Calculated properties

Formula, Space group, System, Method, Remark, Result
(10-12)-oriented 6H-MoCr2Ba3O9 surface, -, "outermost layer a half-occupied layer of Ba, subsurface BaO2", r2SCAN+U, -, outer atoms move out from slab middle (Ba) -0.06 Å
PbHg3Br8, C2/m, -, r2SCAN+rVV10, -, energy above hull 32 meV/atom; cohesive energy 2.07 eV/atom; density 6.29 g/cm³; formation energy with spin-orbit coupling -0.609 eV/atom
monoclinic barium tungstate (BaWO4), "P2_1/m, no. 11", -, DFT (r2SCAN), -, volume 14.9 Å³ per atom
(101)-oriented orthorhombic Au-Ga-Al compound Au3Ga4Al2 surface, "Immm, no. 71", -, DFT (r2SCAN), -, surface energy 0.90 J/m²
monoclinic C12H10HgSe2, "P2_1/c, no. 14", -, r2SCAN+rVV10, -, distance to the next valence band 0.00 eV
monoclinic ordered BeGeAs0.5P1.5, "C2, no. 5", Sb substitutional on Ge, r2SCAN with HSE06 band edges, -, unpaired electrons (charge +1) 0.00; unpaired electrons (charge 0) 1
Y2NiMnO6, P21/c, "(010) surface, ending in O over O and Y, from the bulk band edges", hybrid DFT (HSE06), -, surface electron affinity 3.83 eV
tetragonal V-Fe-Cu compound VFe2Cu, "I-4m2, no. 119", cell parameters taken from VCuPd2, DFT (PBEsol), doubtful, lowest optical phonon at the zone centre (negative if imaginary) 130.9 cm⁻¹
monoclinic zinc tungsten oxide (Zn2WO4), "C2/c, no. 15", -, r2SCAN+U, -, bulk modulus 92 GPa
tetragonal Ca2GeB2O7, "P-42_1m, no. 113", conduction-band electrons, HSE06 + SOC, -, Seebeck coefficient at 600 K (doping 1e+18 per cm³) -515 μV/K; Seebeck coefficient at 600 K (doping 1e+19 per cm³) -319 μV/K; Seebeck coefficient at 600 K (doping 1e+20 per cm³) -141 μV/K; Seebeck coefficient at 600 K (doping 1e+21 per cm³) -44 μV/K
rhombohedral ordered Ba0.5Ca0.5Te, "R-3m, no. 166", -, r2SCAN + SOC, -, "undoped conductivity over relaxation time (a, 900 K) 0.00046 ×10¹⁸ per Ω m s; undoped conductivity over relaxation time (c, 900 K) 0.00047 ×10¹⁸ per Ω m s"
Hf16.67Si16.67O66.67 glass (at.%), -, "Fe in an interstitial position, site average", DFT (r2SCAN), the same calculation in HSE06 failed its lab check; a learned potential made the glass, transition level above valence band (+3/+2) 0.35 eV; transition level above valence band (+2/+1) 2.88 eV; transition level above valence band (+1/0) 4.12 eV
Tl2ScF5, C2/c, -, r2SCAN shifted to the HSE06 gap, -, onset of direct absorption at 1 per μm 5.38 eV; computed onset above band gap 0.35 eV; onset of direct absorption at 10 per μm 5.67 eV; direct absorption at 589 nm 0.00 per μm; efficiency of an ideal solar cell 0.5 μm thick by direct absorption 0.0 %
trigonal potassium thallium protactinium bromide (KTlPaBr6), "P-31c, no. 163", -, r2SCAN+rVV10, -, electron mass (in the ab plane) 16 m_e; electron mass (along c) 24 m_e
tetragonal La-Au-Sn compound LaAu2Sn2, "P4/nmm, no. 129", -, DFT (r2SCAN), -, resistivity times mean free path along worst axis 30.1 ×10⁻¹⁶ Ω m²
alpha-Zr, P63/mmc, -, DFT (r2SCAN), -, absorption of a small sphere in water (400 to 700 nm) 11 μm²/μm³; absorption of a small sphere in water (700 to 1350 nm) 3.6 μm²/μm³